First-principles data

chalcopyrite CuAlS<sub>2</sub>, temperature: 300, mass of: Al, mass: 69.7
functional: Boltzmann equation in r2SCAN, with Al's mass set to 69.7
mean lattice thermal conductivity at 300 K by the Boltzmann equation in r2SCAN, with one element's mass changed: 9.77 W/(m K)
lattice thermal conductivity in its best direction at 300 K by the Boltzmann equation in r2SCAN, with one element's mass changed: 10.24 W/(m K)
lattice thermal conductivity in its worst direction at 300 K by the Boltzmann equation in r2SCAN, with one element's mass changed: 9.53 W/(m K)
ratio of the best direction's lattice thermal conductivity to the worst's at 300 K by the Boltzmann equation in r2SCAN, with one element's mass changed: 1.07
mean lattice thermal conductivity with one isotope of each element at 300 K by the Boltzmann equation in r2SCAN, with one element's mass changed: 9.81 W/(m K)
mean width of the phonons, as a share of their frequency, at 300 K by the Boltzmann equation in r2SCAN, with one element's mass changed: 3.2 %

delafossite YCuO<sub>2</sub> (R-3m), temperature: 300, grain: 20, mass of: Cu, mass: 23.0
functional: Boltzmann equation in r2SCAN, with Cu's mass set to 23
mean lattice thermal conductivity at 300 K by the Boltzmann equation in r2SCAN, with one element's mass changed: 22.20 W/(m K)
lattice thermal conductivity in its best direction at 300 K by the Boltzmann equation in r2SCAN, with one element's mass changed: 24.50 W/(m K)
lattice thermal conductivity in its worst direction at 300 K by the Boltzmann equation in r2SCAN, with one element's mass changed: 21.05 W/(m K)
ratio of the best direction's lattice thermal conductivity to the worst's at 300 K by the Boltzmann equation in r2SCAN, with one element's mass changed: 1.16
mean lattice thermal conductivity with one isotope of each element at 300 K by the Boltzmann equation in r2SCAN, with one element's mass changed: 22.28 W/(m K)
mean width of the phonons, as a share of their frequency, at 300 K by the Boltzmann equation in r2SCAN, with one element's mass changed: 1.6 %